ordered GeI0.75Br1.25 (Cm) was studied in optB88-vdW (remark: doubtful: it includes the strain energy of another functional's geometry), where its ΔH_mix relative to GeI2 (P-3m1) and GeBr2 (P-3m1) equals 6.748 meV per atom.